| formula | symmetry | method | result |
|---|---|---|---|
| MgPt2Cd | I4/mmm | vdW-DF3-opt1 | ΔHf -0.61 eV atom⁻¹ |
| BaHf(PO4)2 | C2/m | DFT (r2SCAN) | electron occupation of the 2p subshell per oxygen atom 5.1; occupied O 2p band center relative to the valence band maximum -2.50 eV |